AMSET without the carriers' screening of phonons (r²SCAN's bands fitted to HSE06's, with spin-orbit coupling) gives Li3Zr3TiNi4In3Pb (R3m) (temperature: 300, bands: hse06, carriers: electrons, doping: 19) an electron mobility at room temperature (AMSET) of 126 cm² V⁻¹ s⁻¹, an electron drift mobility along the second-best axis at room temperature from AMSET of 143 cm² V⁻¹ s⁻¹, a fraction of electron scattering due to polar phonons in the pure crystal at room temperature of 96 %, a Fröhlich scattering rate for electrons in the pristine material at room temperature of 16.9 per ps, an electron drift mobility μ computed using AMSET at a carrier density of 10¹⁹ cm⁻³ and 300 K of 85 cm² V⁻¹ s⁻¹ and an electrical conductivity at an electron concentration of 10¹⁹ cm⁻³ and 300 K (AMSET) of 136 S/cm.
AMSET without the carriers' screening of phonons (r²SCAN's bands fitted to HSE06's, with spin-orbit coupling) gives ilmenite-type CuVO3 (R-3) an electron mobility at room temperature (AMSET) of 12 cm² V⁻¹ s⁻¹, an n-type PF_max at room temperature calculated with AMSET of 15.5 μW/(cm K²), a Seebeck coefficient calculated with AMSET at room temperature and an electron concentration of 10¹⁹ cm⁻³ of -503 uV/K, a ZT at optimal n-type doping (T = 300 K, assumed κL) of 0.41, an electron drift mobility along the second-best axis at room temperature from AMSET of 15 cm² V⁻¹ s⁻¹ and a Fröhlich scattering rate for electrons in the pristine material at room temperature of 52.9 per ps.